Q: What does optB88-vdW give for NaLuSe2 (space group R-3m, No. 166)?
A: The unit-cell volume (hexagonal axes) is 295.5 Å³ and the number of formula units Z is 3.

Q: What does r²SCAN give for RbHfF5 (space group Cmce, No. 64)?
A: The unit cell volume is 835.5 Å³ and the number of formula units Z is 8.

Task: estimate the r²SCAN result for Zr3Co2NiSi3 (space group P3m1).
Answer: cell volume V 148.3 Å³ and number of atoms in the cell 9

Q: What does r²SCAN give for K2Pd3Te4 (space group Fmmm, No. 69)?
A: The unit cell volume (36 atoms) is 1099 Å³.